Reported measurements

Q: What unit-cell volume has been measured for CaB6 (CaB6 type, Pm-3m, Z = 1, X-ray diffraction)?
A: 71.37 Å³, or 10.20 Å³ per atom.